Simulation summary

rVV10 predicts that TiNb3S5Se3 in P3m1 has a cell volume V of 253.1 Å³, a number of atoms in the cell of 12 and a volume per atom of 21.09 Å³. HSE predicts that MgIrRhAl in F-43m, No. 216 has a conventional cell volume (16 atoms) of 219.7 Å³. PET-OMat-S (machine-learned potential) predicts that Ca3VO4 in P2/c, No. 13 has a volume of the unit cell (Z = 2) of 210.5 Å³. GGA-PBEsol gives MgZnSi2O6 in Cm, No. 8 a cell volume of 203.8 Å³, a number of atoms in the cell of 20 and a volume per atom of 10.19 Å³. AM05 predicts that HfW2C3 in P-3m1, No. 164 has a unit cell volume (6 atoms) of 64.26 Å³ and a volume per atom of 10.71 Å³. r²SCAN predicts that Nb3Ag5 in P21/m has a cell volume V (80 atoms) of 1406 Å³. PET-MAD-S 1.6 (machine-learned potential) gives SnSi2O6 in C222, No. 21 a volume of the conventional unit cell of 291.1 Å³ and a number of formula units Z of 2. rVV10 gives TiWSSe3 in P3m1, No. 156 a conventional cell volume (Z = 1) of 127.7 Å³. SevenNet-0 (machine-learned potential) predicts that SrAgBi in R-3m, No. 166 has a unit cell volume (hexagonal axes, 18 atoms) of 554.8 Å³. GGA-PBEsol gives WCu6Ti5 in Cmmm, No. 65 a volume of the conventional unit cell (Z = 2) of 333.0 Å³. r2SCAN+rVV10 gives CsLa3SnTe3 in P21/m, No. 11 a unit cell volume of 621.9 Å³ and a number of formula units Z of 2. MACE-MPA-0 (machine-learned potential) gives Pb3HgSSe3 in Cm, No. 8 a cell volume V of 491.2 Å³ and a number of formula units Z of 2.